DFT results

With r2SCAN+D3(BJ), we obtain for SbPO4 (Cmcm) a cell volume (24 atoms) of 325.4 Å³. Calculations on SrNbVO6 (Pna21) with r2SCAN yield a cell volume (Z = 4) of 455.0 Å³. Calculations on NbMoAs4 (C2/m) with PBE yield a cell volume (12 atoms) of 199.3 Å³. With r2SCAN, we obtain for Cs4OI2 (I4/mmm) a cell volume (Z = 2) of 667.8 Å³. With PBE+D3(BJ), we obtain for HfZrSnSe6 (P3m1) a cell volume (Z = 1) of 223.2 Å³. With r2SCAN+U, we obtain for Ag3NiNbO5 (P21) a cell volume (Z = 8) of 1090 Å³. With r2SCAN, we obtain for NiTiS3 (R-3) a cell volume (hexagonal axes) of 504.6 Å³ and a number of formula units Z of 6. With PBEsol, we obtain for tetragonal SrRuO3 (I4/mcm) a cell volume (20 atoms) of 237.8 Å³ and a volume per atom of 11.89 Å³. Calculations on Ti2TaW3 (P3m1) with EAM (force field) yield a cell volume (6 atoms) of 101.6 Å³. With r2SCAN, we obtain for ScSbO4 (I-4) a cell volume (Z = 2) of 319.5 Å³ and a volume per atom of 26.62 Å³. Calculations on ZnAlNOF6 (Pnma) with r2SCAN yield a cell volume of 486.4 Å³ and a number of formula units Z of 4. With r2SCAN+U+rVV10, we obtain for Cu5O4Cl (P21/m) a cell volume of 252.6 Å³ and a number of atoms in the cell of 20.